Simulation summary

We ran DFT (PBEsol) on ordered Mg0.5Zn0.5O [R-3m] (+1.5% biaxial strain in the (0001) plane) and found that its C33 is 294.0 GPa, its C44 is 67.02 GPa, its energy relative to the unstrained structure is 4.076 meV/atom, its average in-plane stress (tensile positive) is 5.123 GPa, its Voigt-Reuss-Hill Poisson ratio ν_VRH is 0.289 and its longitudinal sound velocity vl (polycrystalline) is 7.095 km s⁻¹.